First-principles data

Within vdW-DF-cx, a 2D form of ZnLiCl3 in C2/m (2L) is found to have a cleaving energy of 0.28 J m-2. RhSn2/β-Ga2O3(100) was studied in r²SCAN with HSE06 band edges (remark: this method failed its lab check), where its barrier height ΦBn equals 0.72 eV and its barrier height ΦBp equals 3.46 eV. Within DFT (r2SCAN), Pd/InGaP2(001) is found to have a γ_int of -2.15 J m-2. Within DFT-LDA, stannite copper cadmium tin sulfide in I-42m (uniaxial strain ε = +3.6% along [100]) (remark: without LO-TO splitting) is found to have a maximum zone-center phonon frequency (no LO-TO splitting) of 339 cm⁻¹. tetragonal CuInS2(110) covered by orthorhombic CaTiO3(001) was studied in r²SCAN+rVV10 with HSE06 band edges, where its Ev(CaTiO3) - Ev(CuInS2) equals -2.53 eV and its Ec(CaTiO3) - Ec(CuInS2) equals 0.21 eV. Within hybrid DFT (HSE06), ZnBa2TeO6 in Fm-3m (remark: without LO-TO splitting) is found to have a maximum zone-center phonon frequency (no LO-TO splitting) of 732 cm⁻¹. UOs2Zn20 in Fd-3m was studied in DFT (r2SCAN), where its electronic density of states N(EF) with SO coupling equals 0.30 per eV per atom. Within DFT (r2SCAN), the Mössbauer signal from 189Os nuclei in OsCe3 in Pnma is found to have an osmium isomer shift δIS (rel. to Ir-189 source) of -2.59 mm/s. Within DFT (r2SCAN), CTGS (Ca3Ga3TaSi2O14) in P321 is found to have an rms vibrational amplitude of silicon in the c direction at 298 K of 0.076 Å, a u_rms of Si perpendicular to c at 298 K of 0.081 Å, an rms vibrational amplitude of oxygen in the c direction at 298 K of 0.096 Å and a u_rms of O perpendicular to c at 298 K of 0.109 Å. Within PBEsol + spin-orbit coupling, half-Heusler SnCuMg is found to have a ħω_max of 31 meV. CsO4Cl in Cm was studied in DFT (r2SCAN), where its net magnetization equals 0.00 μB/atom. Within DFT (r2SCAN), MoSr3O6(21-34) in R-3 (Sr-terminated, with SrO6, Sr and 2 Mo beneath, from the bulk band edges) is found to have a CBM depth below vacuum of 2.10 eV. Within DFT (r2SCAN), BaHf(PO4)2 in P-3m1 is found to have a principal EFG component Vzz at the Ba site of -1.61 ×10²¹ V/m², an EFG asymmetry parameter η at the Ba site of 0.00, an abs(CQ) for Ba of 9.17 MHz, a max. NQR freq. (Ba) of 4.59 MHz, a principal EFG component Vzz at the Hf site of -9.35 ×10²¹ V/m² and an EFG asymmetry parameter η at the Hf site of 0.00. Within r²SCAN+rVV10, RhAgS2(01-12) in R-3m is found to have a surface energy per unit area of 0.79 J m-2. monoclinic benzene (C6H6) in P21/c (+3% biaxial strain in the (001) plane) was studied in DD-PBE0, where its calculated Eg^dir equals 7.128 eV. CuAg2P4O12(001) in C2/c (O-terminated, with O and P beneath, from the bulk band edges) was studied in hybrid DFT (HSE06), where its surface IP equals 8.81 eV.